compound; symmetry; method; remark; result
Ti2VRh; P4/mmm; optPBE-vdW; -; unit cell volume (4 atoms) 59.93 Å³
rhombohedral zirconium mercury sulfide (ZrHgS2); R-3m, no. 166; PBEsol; -; "unit cell volume (hexagonal axes) 281.5 Å³; number of formula units Z 3; volume per atom 23.46 Å³"
rhombohedral rubidium calcium hafnium oxide (Rb2CaHf3O8); R-3m, no. 166; r2SCAN; -; unit cell volume (hexagonal axes, Z = 3) 735.4 Å³
monoclinic nickel iron telluride (Ni2FeTe4); C2/m, no. 12; r2SCAN; -; "unit cell volume (Z = 2) 300.9 Å³; volume per atom 21.49 Å³"
MgMnTe2; P-3m1; PBE; not the ground state; "unit cell volume 103.1 Å³; number of atoms in the cell 4"
tetragonal intermetallic HfMo; P4/nmm, no. 129; PBE; -; "unit cell volume 74.88 Å³; number of formula units Z 2; volume per atom 18.72 Å³"
orthorhombic zirconium vanadium arsenide (ZrVAs); Pnma, no. 62; r2SCAN; -; "unit cell volume 200.2 Å³; number of atoms in the cell 12"
cubic intermetallic TiCoBi; F-43m, no. 216; r2SCAN; -; unit cell volume (12 atoms) 214.6 Å³
tetragonal MgGeN2; I-42d, no. 122; r2SCAN; -; "unit cell volume 187.5 Å³; number of atoms in the cell 16; volume per atom 11.72 Å³"
trigonal calcium zinc phosphide (CaZn2P2); P-3m1, no. 164; PBEsol; -; unit cell volume (Z = 1) 92.66 Å³
HfZr2SiO8; I-42m; OFR2; -; unit cell volume (Z = 2) 253.4 Å³
tetragonal WNb2CN2; I4mm, no. 107; r2SCAN; -; "unit cell volume 130.7 Å³; number of formula units Z 2"
HfTi5N6; C2/m; PBE; -; "unit cell volume 240.2 Å³; number of atoms in the cell 24"
rhombohedral BaGeSi; R3m, no. 160; PET-OMAD-S (machine-learned potential); -; "unit cell volume (hexagonal axes) 247.5 Å³; number of formula units Z 3"
TbFeCu4Sn; Pnma; PBE; -; "unit cell volume 443.5 Å³; number of formula units Z 4"
rhombohedral ZrBiLaBaO6; R3, no. 146; PBEsol; -; unit cell volume (hexagonal axes, 30 atoms) 490.2 Å³
TiAl2Si; P42/mmc; r2SCAN; -; "unit cell volume (Z = 2) 116.8 Å³; volume per atom 14.60 Å³"
W3Fe3C; Fd-3m; r2SCAN; -; "unit cell volume 1396 Å³; number of atoms in the cell 112"
tetragonal Ca2K2PAs; P4mm, no. 99; PBEsol; -; "unit cell volume 188.7 Å³; number of formula units Z 1"
orthorhombic Al2In3B3P8; P222, no. 16; r2SCAN; -; unit cell volume (16 atoms) 296.6 Å³
tetragonal lithium beryllium tin selenide (Li2BeSnSe4); I-4, no. 82; r2SCAN; -; unit cell volume (16 atoms) 368.9 Å³
trigonal AlIn5P5Sb; P3m1, no. 156; GFN1-xTB (tight binding); -; "unit cell volume (Z = 1) 318.4 Å³; volume per atom 26.54 Å³"
cubic hafnium titanium nitride (Hf3TiN4); Pm-3m, no. 221; PBEsol; -; "unit cell volume 87.27 Å³; number of formula units Z 1"
tetragonal intermetallic Ti3Ga2; P4/mbm, no. 127; r2SCAN; -; "unit cell volume 162.8 Å³; number of atoms in the cell 10"
tetragonal intermetallic HfIn2Zn; I-4m2, no. 119; HSE06; -; "unit cell volume 165.3 Å³; number of atoms in the cell 8"
rhombohedral AlIn4N2As3; R3m, no. 160; r2SCAN+D3(BJ); -; unit cell volume (hexagonal axes, Z = 3) 643.9 Å³
V3PtN; Pm-3m; revTPSS; -; "unit cell volume 59.43 Å³; number of atoms in the cell 5"
hexagonal Ag3Ca3AsSb2; P-62m, no. 189; PET-OMat-S (machine-learned potential); -; "unit cell volume (Z = 1) 218.9 Å³; volume per atom 24.32 Å³"
tetragonal lanthanum osmium zinc carbide (LaOs2Zn2C); P4/mmm, no. 123; PBEsol; -; "unit cell volume 93.58 Å³; number of formula units Z 1; volume per atom 15.60 Å³"
tetragonal intermetallic TiNiCu2; P4/nmm, no. 129; MACE-MPA-0 (machine-learned potential); -; unit cell volume (Z = 2) 102.9 Å³
trigonal mercury zinc selenide (HgZn3Se4); P3m1, no. 156; PBE; -; "unit cell volume 199.7 Å³; number of atoms in the cell 8"
orthorhombic hafnium zirconium molybdenum nitride (HfZrMoN3); Imm2, no. 44; MACE-MPA-0 (machine-learned potential); -; "unit cell volume (12 atoms) 144.3 Å³; volume per atom 12.03 Å³"